Simulation summary

Formula  Space group  Theory  Elastic constant (C44) [GPa]  Elastic constant (C55) [GPa]  Elastic constant (C66) [GPa]  Elastic constant (C15) [GPa]  Elastic constant (C25) [GPa]  Elastic constant (C35) [GPa]
S4 Ti2 V1  C2/m  r²SCAN  72.3  64.7  62.0  -12.5  5.1  15.6